## Ba2AlH7 (C2/c)
r²SCAN+rVV10 results
shear modulus: 20 GPa
Young's modulus: 51 GPa